When PbInPuBr6 [P-31c] is calculated with r²SCAN+rVV10, the saturation magnetisation μ_0M_s is 0.17 T.
When YSc2Fe [#123] is calculated with r2SCAN meta-GGA, the saturation magnetisation μ_0M_s is 0.080 T and the spin polarization at the Fermi level is -19 %.
We ran r2SCAN meta-GGA on Ba2InOsO6 [#225] and found that its saturation magnetisation μ_0M_s is 0.00 T and its E(lowest non-FM order) − E(FM) is -33 meV per magnetic atom.
We ran r2SCAN meta-GGA on Na2CaNpF8 [#119] and found that its saturation magnetisation μ_0M_s is 0.22 T.
When K3Co2O4 [#15] is calculated with r²SCAN+U, the saturation magnetisation μ_0M_s is 0.24 T.
When AgPuF5 [#15] is calculated with r²SCAN+U, the saturation magnetisation μ_0M_s is 0.46 T.
We ran r2SCAN meta-GGA on ScHf2Co3 [#164] and found that its saturation magnetisation μ_0M_s is 0.26 T and its spin polarization at the Fermi level is 69 %.
We ran r²SCAN+U+rVV10 on K2VCl6 [#58] and found that its saturation magnetisation μ_0M_s is 0.052 T.
When NbFe4Si2 [P42/mnm] is calculated with r2SCAN meta-GGA, the saturation magnetisation μ_0M_s is 1.20 T and the spin polarization at the Fermi level is -8 %.
When V4Mn3Rh [P4/mmm] is calculated with r2SCAN meta-GGA, the saturation magnetisation μ_0M_s is 0.032 T and the spin polarization at the Fermi level is 30 %.
When Li3PaPu2Se6 [#12] is calculated with r2SCAN meta-GGA, the saturation magnetisation μ_0M_s is 0.47 T and the spin polarization at the Fermi level is 100 %.
We ran r2SCAN meta-GGA on Y3Sc [#63] and found that its saturation magnetisation μ_0M_s is 0.26 T and its spin polarization at the Fermi level is -6 %.
When Co(SO4)2 [#1] is calculated with r²SCAN+U, the saturation magnetisation μ_0M_s is 0.18 T.
When Y6NiRh [#26] is calculated with r2SCAN meta-GGA, the saturation magnetisation μ_0M_s is 0.057 T and the spin polarization at the Fermi level is 18 %.
We ran r2SCAN meta-GGA on Fe2Ni5Al [#139] and found that its saturation magnetisation μ_0M_s is 1.04 T and its spin polarization at the Fermi level is -37 %.
We ran r2SCAN meta-GGA on Ta6Cr5Mn [Immm] and found that its saturation magnetisation μ_0M_s is 0.26 T and its spin polarization at the Fermi level is -63 %.